DFT results

[r2SCAN with HSE06 band edges] VPt/InGaAs2(001) Schottky contact (remark: this method failed its lab check): electron Schottky barrier = 0.08 eV, hole Schottky barrier = 0.44 eV
[r2SCAN+rVV10 with HSE06 band edges] Au(110)/SrIn2P2(10-10) Schottky contact (remark: this method failed a lab check: a barrier's change between two metals on one substrate): electron Schottky barrier = 1.31 eV, hole Schottky barrier = -0.306 eV
[r2SCAN with hybrid band edges] Si0.6Al0.4O1.8 gate dielectric on 4H-SiC (remark: a learned potential made the glass; this method failed a lab check: barrier for electrons): band offset CBM(insulator) − CBM(semiconductor) = 2.06 eV
[r2SCAN+rVV10 with HSE06 band edges] Sb(0001)/hexagonal GaN(11-20) Schottky contact (remark: this method failed a lab check: a barrier's change between two metals on one substrate): electron Schottky barrier = 1.57 eV, hole Schottky barrier = 1.63 eV
[r2SCAN with HSE06 band edges] RuZn3 on AlP(001) (remark: this method failed its lab check): electron Schottky barrier = 0.63 eV, hole Schottky barrier = 1.63 eV
[r2SCAN with HSE06 band edges] LaCu2/4H-SiC(000-1) Schottky contact (remark: this method failed its lab check): electron Schottky barrier = 2.53 eV, hole Schottky barrier = 0.61 eV
[r2SCAN with hybrid band edges] amorphous Ta2O5 on GaP (remark: a learned potential made the glass; this method failed its lab check): band offset CBM(insulator) − CBM(semiconductor) = 0.711 eV, band offset VBM(semiconductor) − VBM(insulator) = 2.731 eV
[r2SCAN+rVV10 with HSE06 band edges] CoSi2(110)/NaAlF4(010) Schottky contact (remark: this method failed a lab check: a barrier's change between two metals on one substrate): electron Schottky barrier = 3.56 eV, hole Schottky barrier = 5.73 eV
[r2SCAN with hybrid band edges] Zn0.9Ta0.1O0.7N0.3 gate dielectric on GaN (remark: a learned potential made the glass; this method failed a lab check: barrier for electrons): band offset CBM(insulator) − CBM(semiconductor) = -0.583 eV
[r2SCAN with HSE06 band edges] Nb4N5 on BeTe(110) (remark: this method failed its lab check): electron Schottky barrier = 2.01 eV, hole Schottky barrier = 0.40 eV
[r2SCAN+rVV10 with HSE06 band edges] Ir(110)/Sr3BiN(110) Schottky contact (remark: this method failed a lab check: a barrier's change between two metals on one substrate): electron Schottky barrier = 0.27 eV
[r2SCAN+rVV10 with HSE06 band edges] Pm-3m YMg(100) on P21/c HfO2(10-1) (remark: this method failed a lab check: a barrier's change between two metals on one substrate): electron Schottky barrier = 1.06 eV, hole Schottky barrier = 4.60 eV
[r2SCAN with HSE06 band edges] Fe/ZnO(10-10) Schottky contact (remark: this method failed its lab check): electron Schottky barrier = -0.14 eV, hole Schottky barrier = 2.64 eV
[r2SCAN+rVV10 with HSE06 band edges] NdGa2(0001)/Rb2Se(111) Schottky contact (remark: this method failed a lab check: a barrier's change between two metals on one substrate; 4f levels left out): electron Schottky barrier = -0.0524 eV, hole Schottky barrier = 2.68 eV
[r2SCAN with hybrid band edges] amorphous Ca0.6Ta0.4O1.6 on GaN (remark: a learned potential made the glass; this method failed a lab check: barrier for electrons): band offset CBM(insulator) − CBM(semiconductor) = 1.79 eV
[r2SCAN] Mo in place of Ti at the interface of TiC(111) on 4H-SiC(000-1), 3.05×10¹⁴ per cm² (remark: the cell has a built-in field; an idealized interface; this method failed its lab check on Si and Ge): electron injection barrier at the contact = 0.59 eV, Schottky barrier height for holes = 2.01 eV